Computed values

PET-MAD-S 1.6 (machine-learned potential) gives Cd4Hg2Se4TeS (Cm) a unit-cell volume of 707.9 Å³, a number of atoms in the cell of 24 and a volume per atom of 29.50 Å³. r2SCAN predicts that Co2NiGa martensite has a cell volume V of 91.60 Å³, a number of atoms in the cell of 8 and a volume per atom of 11.45 Å³. HSE06+D3 gives C2H9N4O4Sb (Cc) a unit-cell volume (Z = 4) of 769.9 Å³. PBE gives LaCr4Al8 (I4/mmm) a conventional cell volume of 416.8 Å³, a number of formula units Z of 2 and a volume per atom of 16.03 Å³. PET-MAD-S 1.6 (machine-learned potential) gives CdSn2ZnTe4 (C2/m) a unit cell volume of 461.3 Å³ and a number of formula units Z of 2. HSE06 gives Pd2AuCu3 (P4/mmm) a conventional cell volume (Z = 1) of 83.27 Å³ and a volume per atom of 13.88 Å³. MACE-MPA-0 (machine-learned potential) predicts that FeCo3PtNi3 (P-4m2) has a cell volume V of 93.99 Å³, a number of atoms in the cell of 8 and a volume per atom of 11.75 Å³. PET-MAD-S 1.6 (machine-learned potential) gives PbSi4C5 (R3m) a unit cell volume (hexagonal axes) of 355.7 Å³ and a number of atoms in the cell of 30. BLYP predicts that CdTlSbS (R3m) has a cell volume (hexagonal axes) of 417.8 Å³, a number of formula units Z of 3 and a volume per atom of 34.81 Å³. r2SCAN gives In14Hf7Zr13N30 (Pm) a cell volume of 977.9 Å³ and a number of formula units Z of 1. PBEsol gives TiNi2Al3 (P4/mmm) a unit-cell volume (6 atoms) of 78.32 Å³. PBE gives RhTe (Fm-3m) a unit cell volume (8 atoms) of 166.3 Å³.